DFT results

| compound | symmetry | case | functional | remark | result | observed |
|---|---|---|---|---|---|---|
| ZrV5Sn2 | P-4m2, No. 115 | - | PET-OMat-S (machine-learned potential) | - | lowest zone-centre optic mode frequency (negative when imaginary) 79.21 cm-1 | - |
| Mo4CuPt3 | Amm2, No. 38 | - | PET-OMat-S (machine-learned potential) | - | lowest zone-centre optic mode frequency (negative when imaginary) 91.85 cm-1 | - |
| ScVO4 | P2/c | -2.4% uniaxial strain along [010], other dimensions held | GGA-PBEsol | - | lowest zone-centre optic mode frequency (negative when imaginary) 143.0 cm-1; one-third of the trace of the high-frequency dielectric tensor 6.801; polarization-averaged long-wavelength refractive index 2.608 | - |
| RbAlTe2 | C2/c, No. 15 | using the CsAlTe2 cell parameters | GGA-PBEsol | - | lowest zone-centre optic mode frequency (negative when imaginary) 17.20 cm-1; one-third of the trace of the high-frequency dielectric tensor 4.892; polarization-averaged long-wavelength refractive index 2.212 | - |
| ordered Ba0.25Sr0.5Ca0.25O | Cmmm, No. 65 | (001) in-plane biaxial strain of -1.6% | GGA-PBEsol | - | lowest zone-centre optic mode frequency (negative when imaginary) 84.01 cm-1; one-third of the trace of the high-frequency dielectric tensor 4.059; polarization-averaged long-wavelength refractive index 2.015 | - |
| IrNiCu | I4mm | at 10 GPa | HSE06 | - | lowest zone-centre optic mode frequency (negative when imaginary) 145.3 cm-1 | - |
| corundum-type Ga2O3 | - | - | GGA-PBEsol | - | lowest zone-centre optic mode frequency (negative when imaginary) 150.8 cm-1; lattice thermal conductivity at 300 K, averaged over x, y and z 14.38 W/m-K; κph(300 K) perpendicular to the c axis 13.54 W/m-K; lattice thermal conductivity in the c direction at 300 K 16.06 W/m-K; mean phonon thermal conductivity κph at 300 K, excluding phonon-isotope scattering 14.50 W/m-K | Ga2O3 (β, C2/m): thermal conductivity 21 W/(m K), thermal conductivity 20 W/(m K) |
| MgVO3 | Cmcm, No. 63 | biaxially strained by +1.6% in the (100) plane, cell otherwise fixed | PET-OMat-S (machine-learned potential) | - | lowest zone-centre optic mode frequency (negative when imaginary) 106.8 cm-1 | - |
| LaHfNi | P4/nmm, No. 129 | - | PET-OMat-S (machine-learned potential) | - | lowest zone-centre optic mode frequency (negative when imaginary) 67.28 cm-1 | - |
| Cu2NiSnO4 | P2/m, No. 10 | - | GGA-PBEsol | - | lowest zone-centre optic mode frequency (negative when imaginary) 47.79 cm-1 | - |
| WTiMo2S8 | P-6m2, No. 187 | - | HSE06+D3(BJ) | - | lowest zone-centre optic mode frequency (negative when imaginary) 26.42 cm-1 | - |
| NaGaGeBrCl5 | P1 | - | GGA-PBEsol | - | lowest zone-centre optic mode frequency (negative when imaginary) 28.06 cm-1; one-third of the trace of the high-frequency dielectric tensor 3.746; polarization-averaged long-wavelength refractive index 1.935 | - |
| ordered GaAs0.2Sb0.8 | R3m, No. 160 | - | r²SCAN | metallic, and in good metals electrons carry most of the heat; the lattice part leaves out scattering by electrons, so may be too high | lowest zone-centre optic mode frequency (negative when imaginary) 35.97 cm-1; lattice thermal conductivity at 300 K, averaged over x, y and z 20.98 W/m-K; κph(300 K) perpendicular to the c axis 22.38 W/m-K; mean phonon thermal conductivity κph at 300 K, excluding phonon-isotope scattering 21.40 W/m-K | - |
| VFeCoGa | F-43m | -0.8% biaxial strain in the (001) plane | SevenNet-0 (machine-learned potential) | - | lowest zone-centre optic mode frequency (negative when imaginary) 54.56 cm-1 | - |
| BGaAlP3 | P3m1, No. 156 | - | MACE-MPA-0 (machine-learned potential) | - | lowest zone-centre optic mode frequency (negative when imaginary) 86.95 cm-1 | - |
| Zn2CoNi | C2/m | - | GGA-PBEsol | - | lowest zone-centre optic mode frequency (negative when imaginary) 130.1 cm-1 | - |
| Ga5AlP4As2 | P3m1, No. 156 | [11-20] axis strained uniaxially by +1% | GFN1-xTB (tight binding) | - | lowest zone-centre optic mode frequency (negative when imaginary) 33.19 cm-1 | - |
| MoCo2 | Immm, No. 71 | (001) in-plane biaxial strain of +1% | r²SCAN | - | lowest zone-centre optic mode frequency (negative when imaginary) 150.8 cm-1 | - |
| LaAs2O4Br | P4/mmm | - | vdW-DF-cx | - | lowest zone-centre optic mode frequency (negative when imaginary) -203.4 cm-1 | - |
| Cd2Hg5Te7 | R3m, No. 160 | - | GGA-PBEsol | - | lowest zone-centre optic mode frequency (negative when imaginary) 13.54 cm-1; lattice thermal conductivity at 300 K, averaged over x, y and z 1.648 W/m-K; κph(300 K) perpendicular to the c axis 1.700 W/m-K; lattice thermal conductivity in the c direction at 300 K 1.545 W/m-K; mean phonon thermal conductivity κph at 300 K, excluding phonon-isotope scattering 1.657 W/m-K | - |
| hexagonal diamond Si | P63/mmc | +0.5% uniaxial strain along [0001] | PET-MAD-S 1.6 (machine-learned potential) | - | lowest zone-centre optic mode frequency (negative when imaginary) 120.6 cm-1; lattice thermal conductivity at 300 K, averaged over x, y and z 129.8 W/m-K; κph(300 K) perpendicular to the c axis 129.9 W/m-K; lattice thermal conductivity in the c direction at 300 K 129.7 W/m-K; mean phonon thermal conductivity κph at 300 K, excluding phonon-isotope scattering 139.4 W/m-K | Si (Fd-3m): thermal conductivity 1.45 W/(cm K), or 145 W/(m K) (n-type); unstrained Si (Fd-3m): thermal conductivity 150 W/(m K) (bulk) |
| Sc2IrCu | Fm-3m | +2.4% biaxial strain in the (110) plane | HSE06 | - | lowest zone-centre optic mode frequency (negative when imaginary) 88.49 cm-1 | - |
| WMnNiAl | F-43m, No. 216 | +3% [001]/[110] shear strain | HSE06 | - | lowest zone-centre optic mode frequency (negative when imaginary) 159.8 cm-1 | - |
| Na2TeBr3Cl3 | Cm, No. 8 | - | MACE-MPA-0 (machine-learned potential) | - | lowest zone-centre optic mode frequency (negative when imaginary) -33.02 cm-1 | - |